{"formula": "SrTlB2O6", "sg": "R-3", "xc": "r2SCAN meta-GGA", "lowest zone-center optical phonon frequency (negative if imaginary) [cm⁻¹]": 97.03}
{"formula": "Cu3Au-type Pt3Ni", "case": "[110]–[001] shear strain: +6.75%", "xc": "MEAM (force field)", "lowest zone-center optical phonon frequency (negative if imaginary) [cm⁻¹]": 117.8}
{"formula": "magnesium calcium zinc oxide (MgCaZn3O5)", "sg": "Imm2", "xc": "SevenNet-l3i5 (machine-learned potential)", "lowest zone-center optical phonon frequency (negative if imaginary) [cm⁻¹]": 68.42}
{"formula": "TaPt2S3Se3", "sg": "P3m1", "case": "-2.4% uniaxial strain along [1-100]", "xc": "r2SCAN+D3(BJ)", "lowest zone-center optical phonon frequency (negative if imaginary) [cm⁻¹]": 20.17}
{"formula": "MgCd6SeTe6", "sg": "R3m", "xc": "DFT (PBEsol)", "lowest zone-center optical phonon frequency (negative if imaginary) [cm⁻¹]": 16.49, "mean κ_lat (T = 300 K) [W/m-K]": 3.818, "lattice thermal conductivity perpendicular to the c axis at 300 K [W/m-K]": 4.037, "lattice thermal conductivity in the c direction at 300 K [W/m-K]": 3.379, "lattice thermal conductivity (κ_xx + κ_yy + κ_zz)/3 at 300 K with one isotope per element [W/m-K]": 3.882}
{"formula": "intermetallic MnCu2Ga", "sg": "P4/mmm", "xc": "DFT (PBEsol)", "remark": "not the ground state", "lowest zone-center optical phonon frequency (negative if imaginary) [cm⁻¹]": 157.9}
{"formula": "LiBaCa3B3N6", "sg": "R-3m", "xc": "PET-MAD-S 1.6 (machine-learned potential)", "lowest zone-center optical phonon frequency (negative if imaginary) [cm⁻¹]": 81.70}
{"formula": "BaZrAs2", "sg": "P63/mmc", "xc": "SevenNet-l3i5 (machine-learned potential)", "lowest zone-center optical phonon frequency (negative if imaginary) [cm⁻¹]": 48.87}